Computed values

Formula & Symmetry & System & Functional & Remark & Energy of formation [eV/atom] \\
\hline
Ba3Sb2P & P-62m & - & TM & - & -1.0 \\
Ti$_4$CrAl$_3$ & P4/mmm, #123 & - & r2SCAN & - & -0.3 \\
ScZr$_2$Cu$_3$Al$_3$ & Amm2, #38 & - & HSE06 & - & -0.5 \\
BaMn$_2$(P$_2$O$_7$)$_2$ & P$\bar{1}$, #2 & - & r2SCAN+U & - & -2.6 \\
Ta$_2$CdCl$_6$ & C2/m, #12 & - & SOGGA & doubtful: it includes the strain energy of another functional's geometry & -1.0 \\
CaV$_4$Se$_8$ & F$\bar{4}$3m, #216 & - & r2SCAN & - & -1.0 \\
Y$_2$AgSn & Amm2, #38 & - & r2SCAN & - & -0.6 \\
Ba4Sr2ZrO8 & I4/mmm & - & r2SCAN & - & -3.0 \\
Ba$_{0.25}$Ca$_{0.75}$WO$_4$ & I4$_1$/a, #88 & substitutionally disordered alloy & r2SCAN & - & -2.9 \\
Ti$_4$CoIr$_3$ & I4/mmm, #139 & - & r2SCAN & - & -0.8 \\
Nb2Pt2Se5Te3 & P3m1 & - & OFR2 & doubtful: it includes the strain energy of another functional's geometry & -0.5 \\
CaNbRu2 & P4/mmm & - & r2SCAN & - & -0.1 \\